First-principles data

| compound | symmetry | case | functional | result |
|---|---|---|---|---|
| ordered FeTe₀.₅S₁.₅ | No. 6 | - | r2SCAN | volume scaling exponent of the magnetic moment 0.60; incompressibility K 55.4 GPa |
| Sr2FeH6 | Fm-3m | - | r2SCAN | compression modulus 55 GPa |
| Ti₅Mo | No. 123 | - | PET-MAD-S 1.6 (machine-learned potential) | minimum optical phonon frequency ω_min at the Γ point (imaginary modes negative) 80.70 cm-1 |
| WC-type TaC | P-6m2 | - | rSCAN | calculated band gap Eg 0.00 eV |
| MgFeGeO4 | Imma | at 300 K | r2SCAN+U | median mean free path Λ of thermal energy carriers 96 nm; median group velocity vg of the heat carriers 4.0 km/s; κ-weighted median phonon relaxation time 19 ps |
| Mg₂Ru₅SiB₂ | No. 127 | - | r2SCAN | DOS at the Fermi level 0.67 per eV per atom |
| GeSi₇C₇Sn | No. 160 | As atom occupying a C lattice site (As_C) (site 4 of 7), 14.3% As substitution | r2SCAN | mean density of states in a window of roughly ±0.4 eV centred on EF 0.159 states/eV per atom |
| Y₂ScAlO | No. 123 | - | r2SCAN | mean net atomic charge of Y from Bader analysis 1.33 e; mean net atomic charge of Sc from Bader analysis 1.21 e; mean net atomic charge of Al from Bader analysis -2.26 e; mean net atomic charge of O from Bader analysis -1.60 e |